crystal & symmetry & method & result \\
\hline
orthorhombic NiCaC$_{2}$ & #38 & r²SCAN & unit cell volume 99.60 Å³; number of atoms in the cell 8 \\
In3AlN2As2 & Pm & GGA-PBEsol & unit cell volume (8 atoms) 176.9 Å³ \\
trigonal CdBa$_{2}$O$_{3}$ & #164 & SevenNet-0 (machine-learned potential) & unit cell volume (6 atoms) 112.7 Å³ \\
Co8Ga & I4/mmm & MACE-MPA-0 (machine-learned potential) & unit cell volume (18 atoms) 202.6 Å³; volume per atom 11.26 Å³ \\
rhombohedral HgNi$_{2}$AgSc$_{4}$ & #166 & r²SCAN & unit cell volume (hexagonal axes) 436.7 Å³; number of formula units Z 3 \\
triclinic V$_{2}$NaCsO$_{6}$ & #2 & r²SCAN & unit cell volume 348.2 Å³; number of formula units Z 2 \\
hexagonal Ga$_{3}$PtSr$_{3}$Ge$_{2}$ & #189 & r²SCAN & unit cell volume 205.3 Å³; number of formula units Z 1; volume per atom 22.81 Å³ \\
monoclinic thulium(III) hydroxide & #7 & optB86b-vdW & unit cell volume (28 atoms) 270.2 Å³ \\